Calculated properties

Formula & Symmetry & Method & Lattice thermal conductivity along the a axis at room temperature from the Boltzmann transport equation with r2SCAN [W m⁻¹ K⁻¹] & κ$_{lat}$,b (300 K, BTE, r2SCAN) [W m⁻¹ K⁻¹] & Lattice thermal conductivity along the c axis at room temperature (BTE, r2SCAN) [W m⁻¹ K⁻¹] & κ-weighted median phonon MFP (r2SCAN, BTE, 300 K) [nm] & Direction-averaged phonon thermal conductivity of the isotopically pure crystal at room temperature from the Boltzmann transport equation with r2SCAN [W m⁻¹ K⁻¹] & Relative weight of four-phonon processes in the scattering of heat-conducting phonons at room temperature (r2SCAN Boltzmann transport) [%] \\
\hline
digallium pentatelluride & I4/m, #87 & r²SCAN+rVV10 & 2.54 & 2.54 & 4.28 & 55.5 & 3.18 & 7.3 \\
spinel cadmium indium sulfide & - & r²SCAN+rVV10 & 6.18 & 6.18 & 6.18 & 160.4 & 6.20 & 9.1 \\
Al2TeO6 & P42/mnm & r2SCAN meta-GGA & 31.07 & 31.07 & 35.64 & 96.5 & 33.74 & 1.7 \\